Computed values

| formula | space group | system | method | result |
|---|---|---|---|---|
| TaSiI3Cl5 | Pm | - | r2SCAN+rVV10 | atomic volume 32.4 Å³/atom |
| Sc₂(SO₃)(SO₄)₂ | Cc | - | DFT-r2SCAN | density ρ 2.65 g/cm^3; energy relative to competing phases 48 meV/atom; cohesive energy per atom 5.22 eV atom⁻¹ |
| CoF₃ | C2/c | double counting: following, kelvin: 600 | PBEsol+DMFT at 600 K | DMFT magnetic-ion character of the band-edge states (lesser of the two edge values, 0 if there is no gap or a broad band defines it) 82 %; DMFT average long-lived local moment per Co atom 3.8 μB |
| TlMo₃O₈ | P-3m1 | - | DFT-r2SCAN | density ρ 4.82 g/cm^3; energy relative to competing phases 43 meV/atom; cohesive energy per atom 5.42 eV atom⁻¹ |